Calculated properties

When ordered GaTe0.5Se0.5 (P3m1, no. 156) (P3m1 site ordering, fraction of unlike pairs = 0%) is calculated with vdW-DF-cx (remark: doubtful: it includes the strain energy of another functional's geometry), the E_rel (reference: P-6m2 ordering, 33% unlike pairs) is 0.178 meV/atom.